First-principles data

HSE06 gives LuH₂S₂Cl (#11) a mean distance between the S site and its first-shell neighbors of 1.343 angstrom.